First-principles data

At the DFT-r2SCAN level, monoclinic CaIrZnAl (C2/m) shows an elastic constant (C11) of 83.5 GPa, an elastic constant (C12) of 27.6 GPa, an elastic constant (C13) of 27.8 GPa, an elastic constant (C22) of 122 GPa, an elastic constant (C23) of 59.4 GPa and an elastic constant (C33) of 94.5 GPa.

At the r²SCAN+rVV10 level, triclinic C2H8N4O4Se (P-1) shows an elastic constant (C24) of -0.7 GPa, an elastic constant (C25) of -2.9 GPa, an elastic constant (C26) of 0.7 GPa, an elastic constant (C34) of -11.2 GPa, an elastic constant (C35) of -8.8 GPa and an elastic constant (C36) of 5.0 GPa.

At the DFT-r2SCAN level, tetragonal MgTaRu2 (P4/mmm) shows an elastic constant (C11) of 377 GPa, an elastic constant (C12) of 129 GPa, an elastic constant (C13) of 102 GPa, an elastic constant (C33) of 258 GPa, an elastic constant (C44) of 74.5 GPa and an elastic constant (C66) of 105 GPa.

At the r²SCAN+rVV10 level, rhombohedral SrTiSb2 (R-3m) shows an elastic constant (C11) of 94.3 GPa, an elastic constant (C12) of 29.4 GPa, an elastic constant (C13) of 45.4 GPa, an elastic constant (C33) of 92.6 GPa, an elastic constant (C44) of 47.5 GPa and an elastic constant (C14) of 22.3 GPa.

According to DFT-r2SCAN, monoclinic KLiYF5 (P2_1/c) has an elastic constant (C11) of 90.9 GPa, an elastic constant (C12) of 37.1 GPa, an elastic constant (C13) of 48.5 GPa, an elastic constant (C22) of 82.8 GPa, an elastic constant (C23) of 32.6 GPa and an elastic constant (C33) of 104 GPa.

At the r²SCAN+rVV10 level, monoclinic Ca2Sb2S5 (P2_1/c) shows an elastic constant (C11) of 79.6 GPa, an elastic constant (C12) of 17.4 GPa, an elastic constant (C13) of 21.8 GPa, an elastic constant (C22) of 84.7 GPa, an elastic constant (C23) of 15.4 GPa and an elastic constant (C33) of 74.2 GPa.

According to DFT-r2SCAN, tetragonal WFePt2 (P4/mmm) has an elastic constant (C11) of 535 GPa, an elastic constant (C12) of 63.4 GPa, an elastic constant (C13) of 170 GPa, an elastic constant (C33) of 394 GPa, an elastic constant (C44) of 132 GPa and an elastic constant (C66) of 76.5 GPa.

At the DFT-r2SCAN level, TiZnSn (Amm2) shows an elastic constant (C44) of 49.3 GPa, an elastic constant (C55) of 58.8 GPa and an elastic constant (C66) of 68.1 GPa.

At the DFT-r2SCAN level, rhombohedral La6RuRh2Pt (R3) shows an elastic constant (C15) of -2.3 GPa.

At the r²SCAN+rVV10 level, monoclinic BiInS2 (C2/m) shows an elastic constant (C46) of -3.8 GPa.

At the DFT-r2SCAN level, tetragonal YRh2Ga2 (P4/nmm) shows an elastic constant (C11) of 181 GPa, an elastic constant (C12) of 105 GPa, an elastic constant (C13) of 121 GPa, an elastic constant (C33) of 182 GPa, an elastic constant (C44) of 24.8 GPa and an elastic constant (C66) of 36.6 GPa.

At the DFT-r2SCAN level, tetragonal La5Pt4AuAl15 (I4mm) shows an elastic constant (C11) of 159 GPa, an elastic constant (C12) of 48.7 GPa, an elastic constant (C13) of 73.8 GPa, an elastic constant (C33) of 161 GPa, an elastic constant (C44) of 53.2 GPa and an elastic constant (C66) of 48.9 GPa.